DFT results

Task: estimate the HSE06 result for Cd3PBr2Cl (Pm).
Answer: calculated band gap 2.2 eV

Task: estimate the HSE06 result for ε-Bi2O3.
Answer: calculated band gap 3.2 eV
In experiments on Bi2O3 (α), the band gap is 2.85 eV (indirect).

Q: What does HISS give for a (100) slab of ZrS (about 9 Å thick)?
A: The calculated band gap is 0.0 eV.

Q: What does PBEsol give for ZrP2O7 (001) (Pnnm) (10.9 Å film)?
A: The calculated band gap is 2.9 eV.

Task: estimate the HSE06 result for ordered NaI0.8Br0.2 (I4/mmm).
Answer: calculated band gap 4.8 eV

Q: What does HSE06 give for Lu2GeI2 (R-3m)?
A: The calculated band gap is 0.6 eV.

Task: estimate the HSE06 result for Nb2MoSe6 (C2/m).
Answer: calculated band gap 0.0 eV

Task: estimate the HSE06 result for SrZr3N4 (P63/mmc).
Answer: calculated band gap 0.0 eV

Q: What does HSE06 give for BaSn2F6 (C2/c)?
A: The calculated band gap is 4.3 eV.

Q: What does B3LYP give for ordered CdS0.5Se0.5 (P-4m2) (+4.5% biaxial strain in the (110) plane)?
A: The calculated band gap is 1.6 eV.

Q: What does r2SCAN give for Ag3VS4 (Pmn21)?
A: The calculated band gap is 0.8 eV.

Q: What does r2SCAN give for Y11Ni4Al9 (Cmmm)?
A: The calculated band gap is 0.0 eV.

Task: estimate the revPBE+D3 result for Tl2Te (C2/c).
Answer: calculated band gap 0.4 eV

Task: estimate the r2SCAN result for Rh2InSn (I4/mmm).
Answer: calculated band gap 0.0 eV

Q: What does PBEsol+DMFT give for Mn8CoNi3Al4 (P-43m) (-0.8% uniaxial strain along [110])?
A: The calculated band gap is 0.0 eV.

Task: estimate the HSE06 result for MgPtIrO6 (P-31c).
Answer: calculated band gap 1.2 eV

Q: What does DD-RSH-CAM with spin-orbit coupling give for cadmium thiogallate (CdGa2S4)?
A: The calculated band gap is 3.9 eV.
In experiments on it, the band gap is 3.44 eV (298 K, direct; nature of gap disputed, absorption).

Q: What does r²SCAN+SOC give for HfZrRuZn (I4/mmm) (on the lattice of HfNbRuZn)?
A: The calculated band gap is 0.0 eV.

Q: What does HSE06 give for Ba2NbMoN5 (Cmc21)?
A: The calculated band gap is 2.5 eV.

Q: What does r2SCAN give for Rh2CoAl (Fm-3m)?
A: The calculated band gap is 0.0 eV.

Q: What does LAK give for rock-salt LiH?
A: The calculated band gap is 3.9 eV.

Task: estimate the HSE06 result for Rh2CoGa (Fm-3m).
Answer: calculated band gap 0.0 eV

Q: What does HSE06 give for K3Ba2WO6 (P-1)?
A: The calculated band gap is 1.1 eV.

Q: What does r²SCAN+rVV10 give for Sb2SiO5 (Cmc21)?
A: The calculated band gap is 3.5 eV.

Task: estimate the HSE06 result for As16Te3 (R-3m).
Answer: calculated band gap 0.0 eV

Task: estimate the HSE03+SOC result for ordered Ga0.4Al0.6P0.6Sb0.4 (R3m).
Answer: calculated band gap 0.2 eV

Q: What does HSE06 give for LaAuO2 (R-3m)?
A: The calculated band gap is 3.7 eV.

Task: estimate the HSE06 result for SrPdCu4 (P-6m2).
Answer: calculated band gap 0.0 eV

Task: estimate the HSE06 result for Ga3B2P3Sb2 (R3m).
Answer: calculated band gap 0.0 eV

Task: estimate the PBEsol result for Ti5Te4 (I4/m) (-3% uniaxial strain along [110], other dimensions held).
Answer: calculated band gap 0.0 eV

Task: estimate the DD-RSH-CAM result for MgLa2O4 (Imma).
Answer: calculated band gap 5.7 eV

Q: What does HSE06 give for In4GeP2S (I-42m)?
A: The calculated band gap is 1.0 eV.